DFT results

Task: estimate the r2SCAN result for monoclinic AgCrTiS4 in P2, no. 3.
Answer: net magnetic moment 0.00 μB per atom

Q: What does r2SCAN give for LaTaO4 in P2/c?
A: The elastic constant (C11) is 263 GPa, the elastic constant (C12) is 99.0 GPa, the elastic constant (C13) is 128 GPa, the elastic constant (C22) is 178 GPa, the elastic constant (C23) is 95.1 GPa and the elastic constant (C33) is 272 GPa.

Task: estimate the r2SCAN result for orthorhombic Ca2Pt2Au in Immm, no. 71.
Answer: wavelength (dip in reflectance) 460 nm and reflectance (dip in reflectance) 38 %

Q: What does PBEsol give for NaSbTe2 in P4mm?
A: The volume is 30.7 Å³ per atom.

Q: What does r2SCAN+rVV10 give for tetragonal Cs2Cu2TiS4 in P42/mcm, no. 132?
A: The field gradient Vzz (Cs) is -7.14 ×10²¹ V/m², the field gradient's asymmetry (Cs) is 0.37, the quadrupole coupling size (Cs) is 0.592 MHz, the highest NQR line (Cs) is 0.125 MHz, the field gradient Vzz (Cu) is 1.88 ×10²¹ V/m² and the field gradient's asymmetry (Cu) is 0.37.

Q: What does PBEsol + spin-orbit coupling give for hexagonal LiCaSn in P-6m2, no. 187?
A: The highest phonon energy is 46 meV.

Task: estimate the r2SCAN result for monoclinic Ca2InVO6 in P21/c, no. 14.
Answer: rms displacement along one axis at 0 K (Ca) 0.050 Å, rms displacement along one axis at 0 K (In) 0.032 Å, rms displacement along one axis at 0 K (V) 0.039 Å and rms displacement along one axis at 0 K (O) 0.058 Å

Task: estimate the PBEsol+DMFT result for tetragonal Ta2RhAuCo2Cd2 in P-4m2, no. 115.
Answer: largest lasting moment of a d shell in the paramagnet 0.803 μB, largest instantaneous moment of a d shell 1.544 μB and mass enhancement of the quasiparticles 1.908

Task: estimate the HSE06 result for orthorhombic NaCuSb2 in Pna21, no. 33.
Answer: formation energy -0.18 eV per atom

Task: estimate the r2SCAN result for orthorhombic HfGaGe in Cmcm, no. 63.
Answer: mean interband ε2 from 800 to 2500 nm 25

Q: What does r2SCAN+rVV10 give for C12H18Cl2N2PdS in P-1?
A: The mean Bader basin volume (N) is 12.0 Å³, the mean Bader basin volume (H) is 6.3 Å³, the mean Bader basin volume (Pd) is 19.9 Å³, the mean Bader basin volume (C) is 9.3 Å³, the mean Bader basin volume (S) is 20.2 Å³ and the mean Bader basin volume (Cl) is 30.7 Å³.

Q: What does r2SCAN+rVV10 give for monoclinic Ba3GeCl2 in C2/c, no. 15?
A: The formation energy is -1.83 eV per atom.